Computed values

According to r2SCAN+rVV10, CuNi(CN)4 (#63) has a net magnetic moment of 0.00 μB/formula unit. According to r²SCAN, Ti3VO8 (C222) has a total magnetic moment of 1.00 μB per formula unit. At the PBEsol level, VTa2NbO8 (Pm) (remark: another spin order may be lower) shows a magnetic moment of 2.64 μB/formula unit. At the r²SCAN level, GdWRu4Si3 (P4/nmm) shows a magnetic moment of 0.00 μB per formula unit. According to r2SCAN+rVV10, Pu2BrCl3 (#12) has a magnetic moment of 12.0 μB/formula unit. According to r²SCAN, Eu2Ni2Si (#71) has a net moment of 14.01 μB per formula unit. According to r²SCAN, BaAgGe (#187) has a net magnetic moment of 0.00 μB/formula unit. According to PBE, Ni3GaSn (#166) has a total magnetic moment of 0.00 μB per formula unit. At the r²SCAN level, CsKTcF6 (#163) shows a net magnetic moment per formula unit of 3.00 μB. At the r2SCAN+rVV10 level, MgSb2SiTe6 (#148) shows a net magnetic moment of 0.00 μB/formula unit. At the r²SCAN level, KCuMnSe2 (I-4m2) shows a net magnetic moment of 0.00 μB per formula unit. At the PBEsol level, Mn2Co3In (#164) (remark: another spin order may be lower) shows a net moment of 8.09 μB/formula unit.